Simulation summary

DFT (r2SCAN) run on orthorhombic PbGa2O5 in Cmcm finished: average QTAIM atomic volume of Pb = 14.9 Å³, average QTAIM atomic volume of Ga = 7.5 Å³, average QTAIM atomic volume of O = 13.9 Å³
r²SCAN+rVV10 run on orthorhombic AgTe5 in Cmcm finished: average QTAIM atomic volume of Ag = 20.4 Å³, average QTAIM atomic volume of Te = 31.2 Å³
r²SCAN+rVV10 run on monoclinic K2Y2UTe6 in C2/m finished: average QTAIM atomic volume of K = 22.8 Å³, average QTAIM atomic volume of Y = 16.5 Å³, average QTAIM atomic volume of U = 22.7 Å³, average QTAIM atomic volume of Te = 50.9 Å³
DFT (r2SCAN) run on monoclinic NiAuSe4 in P2/m finished: average QTAIM atomic volume of Ni = 11.2 Å³, average QTAIM atomic volume of Au = 22.4 Å³, average QTAIM atomic volume of Se = 24.0 Å³
DFT (r2SCAN) run on tetragonal La2Ir4ZnSb3 in P-4m2 finished: average QTAIM atomic volume of La = 21.4 Å³, average QTAIM atomic volume of Ir = 23.4 Å³, average QTAIM atomic volume of Zn = 13.4 Å³, average QTAIM atomic volume of Sb = 19.8 Å³
DFT (r2SCAN) run on tetragonal Ca6MgZn in I4/mmm finished: average QTAIM atomic volume of Ca = 29.7 Å³, average QTAIM atomic volume of Mg = 55.4 Å³, average QTAIM atomic volume of Zn = 49.6 Å³
r²SCAN+rVV10 run on monoclinic HgBeTe2 in Cm finished: average QTAIM atomic volume of Hg = 28.1 Å³, average QTAIM atomic volume of Be = 3.2 Å³, average QTAIM atomic volume of Te = 40.0 Å³
DFT (r2SCAN) run on tetragonal Nb2Pd9Pt in P4/mmm finished: average QTAIM atomic volume of Nb = 12.6 Å³, average QTAIM atomic volume of Pd = 15.5 Å³, average QTAIM atomic volume of Pt = 17.9 Å³